DFT results

Compound  Symmetry  System  Method  Remark  Result
Nb₄SeS₁₁  Pm, #6  -  rev-vdW-DF2  -  density of states N(E) averaged over approximately EF ± 0.4 eV 0.238 states/eV per atom
SrMg₅In₆  Cmmm, #65  -  LDA  doubtful: it includes the strain energy of another functional's geometry  formation energy from the elements -0.2 eV atom⁻¹
SrAuZn₂Ga  Imm2, #44  -  r²SCAN  -  ħω_p (intraband, unscreened) 5.61 eV; minimum Drude plasma frequency over polarization directions 5.44 eV; first (lowest) plasmon energy 11.37 eV; plasmonic FOM (−Re ε/Im ε) at 633 nm 0.83; solar energy absorption of an opaque layer 29 %; VLT (10 nm film) 27 %
Sr₇Zr(BO₃)₆  R-3, #148  dysprosium-for-strontium substitution (Dy_Sr), site 3a at 0 0 0  HSE06  further charges may be stable; 4f levels left out  donor level (0/+1) above Ev 5.16 eV; donor level (0/+1) below Ec 0.70 eV